According to r2SCAN with HSE06 band edges, Li vacancy in LiScO2 (space group I41/amd) has an emission width at 300 K (electron capture at charge 0) of 0.70 eV.

According to r2SCAN+rVV10, MgGa2O4(001) with a Pt(111) overlayer (remark: this method failed a lab check: a work of adhesion's change between two substrates) has a work of separation of 1.04 J/m², a work of adhesion (at most twice the metal's surface energy) of 1.04 J/m² and a contact angle of 120 degrees.

According to r2SCAN, Ca2Au7Ge (space group P-4m2) has a resistivity times mean free path along worst axis of 20.5 ×10⁻¹⁶ Ω m².

According to r2SCAN with HSE06 band edges, a carbon-for-oxygen substitution in delafossite YCuO2 (space group R-3m) has a transition level above valence band (+4/+3) of 0.29 eV, a transition level below conduction band (+4/+3) of 3.63 eV, a transition level above valence band (0/-1) of 2.19 eV, a transition level below conduction band (0/-1) of 1.72 eV, a transition level above valence band (-1/-2) of 2.88 eV and a transition level below conduction band (-1/-2) of 1.03 eV.

According to HSE06, ordered RbAuTe0.5Se0.5 (space group Amm2) has a computed band gap of 2.52 eV.

According to EAM (force field), Fe3Co2Pt (space group P-3m1) has an elastic constant C44 of 69.07 GPa, a Poisson's ratio (Hill average) of 0.343, a longitudinal speed of sound in a polycrystal of 5.382 km/s, a transverse speed of sound in a polycrystal of 2.633 km/s and an elastic Debye temperature of 390.4 K.

According to HSE06, HP3-SiS2 (+0.8% (001) biaxial strain) has a computed smallest direct gap of 4.391 eV.

At the r2SCAN level, TiTaMn2 (space group P4/mmm) shows a mean Bader basin volume (Ti) of 9.9 Å³, a mean Bader basin volume (Ta) of 14.7 Å³ and a mean Bader basin volume (Mn) of 15.0 Å³.